Computed values

Compound & Symmetry & Method & Result \\
\hline
Tl4TeO5 & #1 & r2SCAN+rVV10 & unit-cell volume (Z = 2) 363.2 Å³; volume per atom 18.16 Å³ \\
Ca3Pd7B2 (calcium palladium boride) & #166 & r²SCAN & conventional cell volume (hexagonal axes, 36 atoms) 596.2 Å³ \\
TaNiRhPd & Pmmm & r²SCAN & unit cell volume (4 atoms) 55.72 Å³ \\
ordered ZrNbAl0.5Ga0.5 & #74 & r²SCAN & unit cell volume (48 atoms) 920.7 Å³ \\
tin(II) selenide & #221 & WC & cell volume V 46.85 Å³; number of atoms in the cell 2 \\
ordered Hf0.5Zr0.5N & #123 & PET-OMAD-S (machine-learned potential) & cell volume (4 atoms) 46.26 Å³ \\
cubic titanium(IV) sulfide & - & GFN1-xTB (tight binding) & volume of the unit cell 901.9 Å³; number of formula units Z 16 \\
CaTi2O5 (calcium titanium oxide) & #63 & r²SCAN & volume of the conventional unit cell 402.9 Å³; number of formula units Z 4 \\
orthorhombic osmium diboride & - & HSE & cell volume V (6 atoms) 54.22 Å³; volume per atom 9.037 Å³ \\
HfPt5 & F-43m & r²SCAN & unit-cell volume 397.7 Å³; number of atoms in the cell 24 \\
GaSI & #29 & r2SCAN+rVV10 & conventional cell volume 363.5 Å³; number of atoms in the cell 12; volume per atom 30.29 Å³ \\
HfSnS4 & P-4m2 & MACE-MPA-0 (machine-learned potential) & volume of the conventional unit cell 132.5 Å³; number of atoms in the cell 6 \\
Zn3Al2S6 (zinc aluminum sulfide) & #146 & r²SCAN & unit cell volume (hexagonal axes) 682.8 Å³; number of atoms in the cell 33; volume per atom 20.69 Å³ \\
ScFe2Pd8 intermetallic & #12 & r²SCAN & volume of the unit cell 327.6 Å³; number of formula units Z 2 \\
aluminium diboride & #191 & r²SCAN & cell volume V (3 atoms) 25.30 Å³ \\
Ca3SbN & #221 & PW91 & unit-cell volume 114.7 Å³; number of formula units Z 1; volume per atom 22.94 Å³ \\
NaCdTa2S4 & R-3m & r²SCAN & unit cell volume (hexagonal axes) 459.6 Å³; number of formula units Z 3 \\
Cu2GeSe2S & #36 & r2SCAN+rVV10 & unit-cell volume (Z = 4) 482.6 Å³; volume per atom 20.11 Å³ \\
MgLaInSiO6 & #82 & LAK & volume of the conventional unit cell (20 atoms) 215.0 Å³ \\
Zn2CuAg intermetallic & #74 & GGA-PBEsol & volume of the conventional unit cell (16 atoms) 222.3 Å³ \\
InSbS3 & Pmn21 & r2SCAN+D3(BJ) & volume of the unit cell (20 atoms) 491.0 Å³; volume per atom 24.55 Å³ \\
Mg4PdAg intermetallic & #123 & r²SCAN & conventional cell volume 111.8 Å³; number of formula units Z 1; volume per atom 18.63 Å³ \\
Ti3NbSi2 (titanium niobium silicide) & #63 & PET-OMAD-S (machine-learned potential) & unit-cell volume 367.3 Å³; number of formula units Z 4 \\
LaZrCo2Pb2 intermetallic & #164 & HSEsol & conventional cell volume (6 atoms) 125.8 Å³; volume per atom 20.97 Å³ \\